{"formula": "Ta2Al3", "sg": "C2/m", "xc": "r2SCAN", "volume of the unit cell [Å³]": 164.1, "number of atoms in the cell": 10}
{"formula": "MgLiNaCl4", "sg": "P2/m", "xc": "r2SCAN+D3(BJ)", "unit cell volume [Å³]": 146.8, "number of atoms in the cell": 7}
{"formula": "BeCu2GeSe4", "sg": "I-4", "xc": "r2SCAN+rVV10", "unit cell volume (Z = 2) [Å³]": 319.8}
{"formula": "SnNa2Cl4I2", "sg": "I4/mmm", "xc": "r2SCAN", "volume of the conventional unit cell (Z = 2) [Å³]": 561.0}
{"formula": "Pb3C2Ge", "sg": "P63mc", "xc": "PET-OMat-S (machine-learned potential)", "unit cell volume [Å³]": 281.8, "number of atoms in the cell": 12}
{"formula": "NaScI3", "sg": "P-6c2", "xc": "r2SCAN+rVV10", "unit-cell volume [Å³]": 336.5, "number of atoms in the cell": 10, "volume per atom [Å³]": 33.65}
{"formula": "FeV5", "sg": "Cmmm", "xc": "HSE06", "cell volume (12 atoms) [Å³]": 148.0}
{"formula": "C6H2F4", "sg": "C2/c", "xc": "r2SCAN+rVV10", "cell volume V (96 atoms) [Å³]": 1019, "volume per atom [Å³]": 10.61}
{"formula": "güggenite (Cu2MgO3)", "xc": "PET-OMAD-S (machine-learned potential)", "unit cell volume (12 atoms) [Å³]": 119.2, "volume per atom [Å³]": 9.929}
{"formula": "NbSi", "sg": "Pnma", "xc": "r2SCAN", "unit-cell volume [Å³]": 122.9, "number of atoms in the cell": 8, "volume per atom [Å³]": 15.36}
{"formula": "Hg2AsCl", "sg": "R3m", "xc": "LDA", "cell volume V (hexagonal axes) [Å³]": 342.5, "number of atoms in the cell": 12}
{"formula": "LaFe3(BO3)4", "sg": "R32", "xc": "r2SCAN+U", "unit cell volume (hexagonal axes, 60 atoms) [Å³]": 618.6}
{"formula": "ordered CaS0.5Se0.5", "sg": "P-6m2", "xc": "r2SCAN", "unit-cell volume [Å³]": 120.5, "number of atoms in the cell": 4}
{"formula": "FePd", "sg": "P-6m2", "xc": "LAK", "unit cell volume [Å³]": 29.41, "number of formula units Z": 1}
{"formula": "InPd3Ag3Sb", "sg": "Imm2", "xc": "r2SCAN", "unit cell volume [Å³]": 280.7, "number of atoms in the cell": 16}
{"formula": "InRuMg2", "sg": "Imm2", "xc": "r2SCAN", "conventional cell volume (Z = 2) [Å³]": 140.1, "volume per atom [Å³]": 17.51}